First-principles data

[r²SCAN] MoRh2B4 in Immm: unit-cell volume = 129.8 Å³, number of formula units Z = 2
[HSE06] InGa2Sn in P4/mmm: unit cell volume (4 atoms) = 92.14 Å³, volume per atom = 23.04 Å³